Computed values

r2SCAN gives ordered MgS₀.₈Te₀.₂ in I4̄m2, no. 119 a unit cell volume of 492.3 Å³ and a number of atoms in the cell of 20.
GFN1-xTB (tight binding) gives Pb₃Se₂Te in C2/m, no. 12 a unit cell volume (24 atoms) of 654.7 Å³.
PET-MAD-S 1.6 (machine-learned potential) gives Ge₃Hf₃N₈ in Imm2, no. 44 a cell volume (28 atoms) of 330.6 Å³ and a volume per atom of 11.81 Å³.
rev-vdW-DF2 predicts that antimony sulfobromide in Pnma, no. 62 has a cell volume of 321.1 Å³ and a number of atoms in the cell of 12.